DFT results

Calculations on a vertical WTe2/WS2 heterostructure of monolayers with r2SCAN+rVV10 with HSE06 band edges (remark: this method failed a lab check: barrier for holes) yield a VBM of the bottom layer relative to the top layer of -1.09 eV.
Calculations on CsF5Pu (space group C2/c) with r2SCAN yield a formation energy relative to the convex hull of 75 meV per atom, a cohesive energy of 4.80 eV atom⁻¹, a ρ of 4.20 g/cc and a spin-orbit-corrected formation energy per atom of -3.633 eV atom⁻¹.
Calculations on Cu interstitial migration in wurtzite BeO (+1 charge state) with CCSD(T) embedded in RPA+ (remark: this method missed its lab check) yield a diffusion barrier in the (0 0 1) plane of 0.45 eV.
Calculations on Ga2Mn2S5 (space group P-3m1) (moments aligned ferromagnetically) with LAK yield a largest atomic spin magnetic moment of 4.461 μB.
With r2SCAN with HSE06 band edges, we obtain for a Si vacancy in BaN8Si6 (space group Imm2) (Wyckoff 4d, x = 0, y = 0.37, z = 0.48, most favourable chemical potentials for this defect) a defect formation enthalpy with the Fermi energy at midgap of 6.53 eV.
With r2SCAN, we obtain for AgF6InZn (space group P-31c) an enthalpy of formation of -2.34 eV atom⁻¹.
Calculations on AuSr2 (space group Pnnm) with r2SCAN yield a real part of the dielectric function at 633 nm of -9.5 and an imaginary relative permittivity (2nk) at 633 nm of 10.
Calculations on CoKSe3U (space group Cmcm) (calculated at 300 K) with r2SCAN+rVV10 yield a median mean free path of heat-carrying phonons of 19 nm, a thermal-conductivity-weighted median phonon group velocity of 1.6 km s⁻¹ and a median lifetime of the phonons responsible for heat conduction of 11 ps.
Calculations on Gd (space group Fm-3m) with r2SCAN yield an incompressibility of 34 GPa. When Gd (P63/mmc) is measured, the bulk modulus is 38.3 GPa (measurement temperature between 1 and 300 K).
Calculations on CdHg2S3 (space group Cc) with r2SCAN with spin–orbit coupling (remark: The undoped crystal's own electrons and holes change the coefficient by 10 μV/K or more up to 10¹⁹ per cm³ at 600 K and up to 10¹⁹ at 900 K, and the second set's often at heavier doping and lower temperature too. Those values, of which some even have their sign reversed, hang on the gap, and on giving electrons and holes the same relaxation time. r2SCAN usually makes a gap too narrow. HSE06 gives these bands a gap of 0.94 eV) yield an intrinsic charge-carrier density (n_i, 300 K) of 5.3e+15 cm^-3, an intrinsic charge-carrier density (n_i, 600 K) of 4.6e+17 cm^-3 and an intrinsic charge-carrier density (n_i, 900 K) of 2.8e+18 cm^-3.
Calculations on the (100) surface of CuAlGeS4 (space group I-4) with r2SCAN yield a surface formation energy of 0.58 J m-2.
With r2SCAN, we obtain for MoVW6 (space group Cmmm) an incompressibility of 300 GPa.